When rhombohedral AsSbSe2Te in R3m, rhombohedral is calculated with r2SCAN + spin-orbit coupling, the r²SCAN energy gap with spin-orbit interaction is 0.15 eV. When triclinic C6H7BrClN in P-1, triclinic is calculated with r2SCAN + spin-orbit coupling, the r²SCAN energy gap with spin-orbit interaction is 3.96 eV. We ran r2SCAN + spin-orbit coupling on monoclinic C11H13FO4 in C2, monoclinic and found that its r²SCAN energy gap with spin-orbit interaction is 4.31 eV. We ran r2SCAN + spin-orbit coupling on triclinic Cr2Li2N8OSr6 in P-1, triclinic and found that its r²SCAN energy gap with spin-orbit interaction is 2.01 eV. When LaTeF in P4/nmm is calculated with r2SCAN + spin-orbit coupling, the r²SCAN energy gap with spin-orbit interaction is 0.82 eV. When trigonal Cs2O7Tl4 in P-31m, trigonal is calculated with r2SCAN + spin-orbit coupling, the r²SCAN energy gap with spin-orbit interaction is 0.34 eV. When rhombohedral F4HLi5 in R-3m, rhombohedral is calculated with r2SCAN + spin-orbit coupling, the r²SCAN energy gap with spin-orbit interaction is 5.96 eV. We ran r2SCAN + spin-orbit coupling on orthorhombic Ca2In2O5 in Pnma, orthorhombic and found that its r²SCAN energy gap with spin-orbit interaction is 1.84 eV. When α-Cl2Hg3S2 in I213, cubic is calculated with r2SCAN + spin-orbit coupling, the r²SCAN energy gap with spin-orbit interaction is 2.42 eV. Experiment gives it a band gap of 2.56 eV (indirect). We ran r2SCAN + spin-orbit coupling on triclinic C20H15NO in P-1, triclinic and found that its r²SCAN energy gap with spin-orbit interaction is 2.25 eV. When orthorhombic gallium(I) tetrachloroaluminate (GaAlCl4) in Pnna, orthorhombic is calculated with r2SCAN + spin-orbit coupling, the r²SCAN energy gap with spin-orbit interaction is 4.68 eV. We ran r2SCAN + spin-orbit coupling on Cs4US5 in I4 and found that its r²SCAN energy gap with spin-orbit interaction is 0.97 eV. When hexagonal AgCsK4P2 in P63/mmc, hexagonal is calculated with r2SCAN + spin-orbit coupling, the r²SCAN energy gap with spin-orbit interaction is 0.93 eV. When monoclinic AsBiSr3 in P21/c, monoclinic is calculated with r2SCAN + spin-orbit coupling, the r²SCAN energy gap with spin-orbit interaction is 0.62 eV. We ran r2SCAN + spin-orbit coupling on tetragonal BeLiP in P4/nmm, tetragonal and found that its r²SCAN energy gap with spin-orbit interaction is 1.51 eV. When orthorhombic Rb3S2Te2V in Fmm2, orthorhombic is calculated with r2SCAN + spin-orbit coupling, the r²SCAN energy gap with spin-orbit interaction is 1.11 eV.